First-principles data

La3Ni2P2N3 [I4/mmm] | DFT-r2SCAN | DOS at E$_{F}$: 0.35 per eV per atom
TiIr$_{2}$ [Cmmm, No. 65] | DFT-r2SCAN | DOS at E$_{F}$: 0.56 per eV per atom
Ti7Bi3 [C2/m] | DFT-r2SCAN | DOS at E$_{F}$: 0.71 per eV per atom
Ba$_{2}$Ir$_{2}$Ge$_{2}$B [C2/m, No. 12] | DFT-r2SCAN | DOS at E$_{F}$: 0.33 per eV per atom
CoNiGe [Pnma, No. 62] | DFT-r2SCAN | DOS at E$_{F}$: 0.55 per eV per atom
NiRh3Zn2 [Cmmm] | DFT-r2SCAN | DOS at E$_{F}$: 0.49 per eV per atom
Ca$_{3}$Au$_{2}$Zn$_{2}$P$_{4}$ [P$\bar{3}$m1, No. 164] | DFT-r2SCAN | DOS at E$_{F}$: 0.065 per eV per atom